Simulation summary

| Formula | Symmetry | Case | Functional | Remark | Theoretical VBM–CBM gap [eV] |
|---|---|---|---|---|---|
| SrCuScTe3 | P21/m | - | HSE06 | - | 0.84 |
| FeP2O6 | C2/c | - | HSE06 | - | 3.97 |
| scheelite WSrO4 | - | - | HSEsol | - | 6.15 |
| OsRe4WC3 | P-6m2, No. 187 | - | r²SCAN | - | 0.00 |
| C2H14N2O16P4Sc2 | P2/c, No. 13 | - | HSE06 | - | 7.21 |
| InRuBa2O6 | Fm-3m, No. 225 | +1.5% biaxial strain parallel to (111) | HSE06 | not the ground state | 2.41 |
| NbZn16Si15O48 | P1, No. 1 | - | r²SCAN | - | 0.71 |
| Pt2PdSe6 | P-31m, No. 162 | - | HSE06 | - | 0.00 |